HSE06 hybrid DFT predicts that Cs$_4$Ga$_2$H$_8$ClF (space group I4/mmm, No. 139) has a unit cell volume of 773.5 Å³ and a number of atoms in the cell of 32.

HSE06 hybrid DFT gives BaTiS3 (space group P4mm) a unit cell volume (5 atoms) of 111.7 Å³.

r2SCANh gives beta-SeCl$_4$ a unit cell volume (80 atoms) of 2317 Å³.

HSE06 hybrid DFT gives LiCuO (space group Cmme) a unit-cell volume of 123.6 Å³, a number of atoms in the cell of 12 and a volume per atom of 10.30 Å³.

r2SCAN meta-GGA gives Nb$_3$C$_2$ (space group P4/mbm, No. 127) a unit cell volume of 121.3 Å³, a number of atoms in the cell of 10 and a volume per atom of 12.13 Å³.

r2SCANh gives Ag8Cu8Al15ReS32 (space group P-4) a conventional cell volume of 1261 Å³ and a number of atoms in the cell of 64.

r2SCAN+D3(BJ) gives AlSeF (space group P$\bar{1}$, No. 2) a unit-cell volume of 113.6 Å³ and a number of atoms in the cell of 6.

r2SCAN meta-GGA gives Sc$_2$Pd$_5$Ga (space group Pbam, No. 55) a volume of the unit cell of 251.8 Å³, a number of atoms in the cell of 16 and a volume per atom of 15.74 Å³.